r²SCAN+rVV10 gives triclinic SnWO3 [P1] a volume of the conventional unit cell (80 atoms) of 1174 Å³ and a volume per atom of 14.68 Å³.
HSE06 gives LiCaN [Pnma] a volume of the conventional unit cell of 169.2 Å³ and a number of atoms in the cell of 12.
PBEsol gives hexagonal NaScS2 [P63/mmc] a volume of the conventional unit cell of 158.7 Å³, a number of atoms in the cell of 8 and a volume per atom of 19.84 Å³.
r2SCAN gives stage-1 potassium graphite a volume of the conventional unit cell of 901.4 Å³ and a number of formula units Z of 8.
PBEsol predicts that trigonal TaInN2 [P3m1] has a volume of the conventional unit cell (4 atoms) of 71.24 Å³.
HSE06 predicts that trigonal CsCaSbCl6 [P312] has a volume of the conventional unit cell (Z = 1) of 335.4 Å³.
r2SCAN predicts that CrSnS2 [P2/c] has a volume of the conventional unit cell of 166.2 Å³ and a number of formula units Z of 2.
r²SCAN+U gives hexagonal PbV2O7 [P63/m] a volume of the conventional unit cell of 352.8 Å³ and a number of atoms in the cell of 20.
PET-OMat-S (machine-learned potential) predicts that tetragonal HfNi8 [I4/mmm] has a volume of the conventional unit cell (18 atoms) of 210.3 Å³.
r²SCAN+rVV10 predicts that trigonal SrPb2 [P-3m1] has a volume of the conventional unit cell (3 atoms) of 102.8 Å³.
r2SCAN predicts that monoclinic Rb4HfO4 [P21/c] has a volume of the conventional unit cell (Z = 4) of 820.4 Å³.
r2SCAN predicts that monoclinic La2AgGa10 [C2/m] has a volume of the conventional unit cell (Z = 2) of 520.0 Å³.
SOGGA predicts that tetragonal SrMoPO2 [P4/mmm] has a volume of the conventional unit cell (Z = 1) of 76.31 Å³.
r²SCANh predicts that trigonal SrInSiH [P3m1] has a volume of the conventional unit cell (4 atoms) of 85.56 Å³.
WC gives trigonal AuCuCl2 [P3m1] a volume of the conventional unit cell (Z = 1) of 82.16 Å³.
PET-OMat-S (machine-learned potential) predicts that cubic Cs2TaCl6 [Fm-3m] has a volume of the conventional unit cell of 1204 Å³, a number of atoms in the cell of 36 and a volume per atom of 33.44 Å³.
r2SCAN predicts that TiNiAl [Cmcm] has a volume of the conventional unit cell (Z = 8) of 331.0 Å³ and a volume per atom of 13.79 Å³.
HISS gives orthorhombic InAl3N4 [Pmm2] a volume of the conventional unit cell (8 atoms) of 90.55 Å³.
r²SCAN+rVV10 predicts that tetragonal rubidium silver bismuth chloride [I4/m] has a volume of the conventional unit cell (Z = 2) of 587.4 Å³.
r2SCAN gives tetragonal TaNb [P4/mmm] a volume of the conventional unit cell of 36.05 Å³ and a number of atoms in the cell of 2.
PBEsol predicts that orthorhombic TiWSi [Pnma] has a volume of the conventional unit cell of 179.3 Å³ and a number of atoms in the cell of 12.
mBEEF gives Ca6SnPbNF [F-43m] a volume of the conventional unit cell (Z = 4) of 973.0 Å³.
MACE-MPA-0 (machine-learned potential) predicts that tetragonal MoPO5 [P4/n] has a volume of the conventional unit cell of 175.2 Å³ and a number of atoms in the cell of 14.
r2SCAN predicts that orthorhombic HfWB2 [Amm2] has a volume of the conventional unit cell (8 atoms) of 90.99 Å³.
rigid-ion Morse (force field) predicts that Ti2SnGeO8 [Immm] has a volume of the conventional unit cell of 253.8 Å³, a number of formula units Z of 2 and a volume per atom of 10.58 Å³.
PBE gives cubic Zn3CdO4 [Pm-3m] a volume of the conventional unit cell of 89.27 Å³ and a number of formula units Z of 1.
r2SCAN gives monoclinic Sr2ThAg2S5 [C2/m] a volume of the conventional unit cell of 487.8 Å³ and a number of atoms in the cell of 20.
r2SCAN gives rhombohedral Zr3MnCo7Ir [R3m] a volume of the conventional unit cell (hexagonal axes) of 500.8 Å³ and a number of formula units Z of 3.
r2SCAN predicts that HfTaPS [Imm2] has a volume of the conventional unit cell of 131.5 Å³ and a number of atoms in the cell of 8.
PET-OMat-S (machine-learned potential) predicts that monoclinic Au2Ag2Sn [C2/c] has a volume of the conventional unit cell (20 atoms) of 383.2 Å³ and a volume per atom of 19.16 Å³.
PBEsol predicts that cubic TiMo2Al [F-43m] has a volume of the conventional unit cell of 243.4 Å³ and a number of formula units Z of 4.
r²SCAN+D4 predicts that orthorhombic ThZr2Ir3Sb3 [Imm2] has a volume of the conventional unit cell of 403.7 Å³ and a number of formula units Z of 2.